First-principles data

* La-Pt-Sn compound LaPtSn in #157, substitutional aluminum impurity at the tin site, 1 in every 9 substituted: r2SCAN meta-GGA density of states within about 0.4 eV of the Fermi level 0.303 states/eV per atom
* AgGa3 in R-3m: r2SCAN meta-GGA spin polarisation of the current, negative for the minority spin 0.00 %, lowest plasma frequency of any direction 6.62 eV, highest plasma frequency of any direction 9.42 eV, resistivity times mean free path 9.1 10⁻¹⁶ Ω m², resistivity times mean free path, along the best axis 7.7 10⁻¹⁶ Ω m², resistivity times mean free path, along the worst axis 13.8 10⁻¹⁶ Ω m²
* ordered Rb$_{0.75}$K$_{0.25}$TlCl$_{2}$ in #166: r2SCAN+rVV10 rms displacement at 298 K (Cl, c) 0.183 Å, rms displacement at 298 K (Cl, perpendicular to c) 0.189 Å
* BaTiO$_{3}$/BiScO$_{3}$ heterojunction (substrate: BiScO$_{3}$(001)): a dielectric-dependent hybrid+SOC hole barrier from the first layer into the second -0.586 eV, computed first layer's gap 3.139 eV, computed second layer's gap 3.488 eV
* Na3DyCl6 in P21/c, interstitial H: HSE06 hybrid DFT (remark: 4f levels left out) transition level above valence band (+1/-1) 3.87 eV, transition level below conduction band (+1/-1) 2.89 eV
* Ni$_{3}$Fe$_{2}$SbP$_{6}$O$_{24}$ in #146: r2SCAN+U mean Bader basin volume (Ni) 8.4 Å³, mean Bader basin volume (Fe) 8.6 Å³, mean Bader basin volume (Sb) 8.7 Å³, mean Bader basin volume (P) 2.9 Å³, mean Bader basin volume (O) 14.8 Å³
* C$_{14}$H$_{15}$ClN$_{2}$OPd in #2: r2SCAN+rVV10 electron density of states mass 7.4 m_e, effective density of conduction states at 300 K 5.1e+20 per cm³, distance to the next conduction band 0.14 eV, hole mass 32 m_e, hole density of states mass 12 m_e, effective density of valence states at 300 K 1.1e+21 per cm³
* AlBN2 in Cm, +0.5% biaxial strain in the (010) plane: SCAN+rVV10 computed smallest direct gap 3.275 eV